PBEsol run on ordered Cs2SeTe0.5S1.5 in P1, P1 ordering, 75% unlike pairs finished: average volume per atom = 35.6 Å^3/atom
derived from diffusion Monte Carlo on cohesion (with LDA's fixed nodes) and from the RPA on formation and cohesion (on r2SCAN's orbitals) run on ordered Ba0.8Sr0.2O in R-3m finished: RPA underbinding in the cohesive energy = 0.13 eV atom⁻¹
r2SCAN run on Ta3GaC(010) surface in Cmcm finished: work function Φ = 4.54 eV
r2SCAN run on Na2CrHf2S6 in C2/m finished: ΔE to next VB (same spin) = 1.14 eV
r2SCAN run on ScHf3C4 in Pm-3m finished: bulk modulus = 225 GPa
r2SCAN run on Sr3Pt2Sn7 in Cmmm finished: calculated band gap including spin-orbit coupling = 0.00 eV
vdW-DF run on Zr2Ir3In2 in R-3m finished: density of states within about 0.4 eV of the Fermi energy = 0.368 states/eV per atom
r2SCAN run on FrPtTlSb2 in Cmcm finished: density = 7.64 g/cm3, decomposition energy ΔE_d (compound minus competing phases) = 58 meV atom⁻¹
r2SCAN run on double perovskite lanthanum magnesium titanate(010) surface finished: γ_surf = 1.26 J m-2
PBEsol run on SrYAgSe3 in P2_1/m, neutral Y vacancy (V(Y)), 24-atom supercell, referenced to the pure elements finished: formation energy = 7.55 eV
r2SCAN run on Pd4Ag3 in I4/mmm finished: density of states within about 0.2 eV of the Fermi energy = 0.684 states/eV per atom
r2SCAN with HSE06 band edges run on Ag2Ta4O11 in R-3c, Ag-on-Ta antisite (Ag(Ta)), 6b (0, 0, 0), μ_i set by the competing phases the host would decompose into finished: ΔH_f (E_F = E_VBM + E_g/2) = 1.97 eV